Simulation summary

Pd4InBi (#12) / r2SCAN meta-GGA / C46: -8.8 GPa
MgZnAl (#62) / r2SCAN meta-GGA / C44: 49.5 GPa / C55: 20.4 GPa / C66: 29.7 GPa
ScMgGa (P63/mmc) / r2SCAN meta-GGA / C11: 143 GPa / C12: 51.3 GPa / C13: 19.9 GPa / C33: 159 GPa / C44: 44.7 GPa
Al4Si (I4/m) / r2SCAN meta-GGA / C11: 124 GPa / C12: 61.5 GPa / C13: 85.7 GPa / C33: 110 GPa / C44: 37.2 GPa / C66: 35.2 GPa
Au3Zn (#64) / r2SCAN meta-GGA / C44: 28.7 GPa / C55: 43.3 GPa / C66: 44.1 GPa
Ba2Si5N8 (Pmn21) / r2SCAN meta-GGA / C11: 363 GPa / C12: 76.4 GPa / C13: 80.6 GPa / C22: 322 GPa / C23: 124 GPa / C33: 317 GPa
Sr8PdPt2 (#12) / r2SCAN meta-GGA / C46: 3.6 GPa
Ta2AuAl3 (#194) / r2SCAN meta-GGA / C11: 318 GPa / C12: 94.3 GPa / C13: 105 GPa / C33: 371 GPa / C44: 106 GPa
ZnIn5Ga4 (#12) / r2SCAN meta-GGA (remark: elastically unstable) / C44: 1.8 GPa / C55: 4.5 GPa / C66: -2.1 GPa / C15: 1.1 GPa / C25: 2.5 GPa / C35: -3.7 GPa
KHoS2 (#166) / r²SCAN+rVV10 / C11: 106 GPa / C12: 27.3 GPa / C13: 28.2 GPa / C33: 83.0 GPa / C44: 32.8 GPa / C14: 11.7 GPa
LaAuIn6 (#123) / r2SCAN meta-GGA / C11: 67.6 GPa / C12: 62.1 GPa / C13: 49.6 GPa / C33: 94.2 GPa / C44: 22.8 GPa / C66: 19.5 GPa
Sc2Au4ZnIn (R-3m) / r2SCAN meta-GGA / C11: 164 GPa / C12: 102 GPa / C13: 85.9 GPa / C33: 178 GPa / C44: 20.7 GPa / C14: -14.1 GPa